r2SCAN run on Ni8FeS8 in Fm-3m finished: volume of the unit cell = 998.9 Å³, number of atoms in the cell = 68
PBEsol+D4 run on CsK2OI in P4/mmm finished: volume of the unit cell = 160.6 Å³, number of atoms in the cell = 5
HSE06 run on Fe1 Ga1 Ir1 Ti1 in F-43m finished: volume of the unit cell = 211.0 Å³, number of atoms in the cell = 16, volume per atom = 13.19 Å³
PBEsol run on S2 Sc2 Se1 in Pm finished: volume of the unit cell (Z = 2) = 221.0 Å³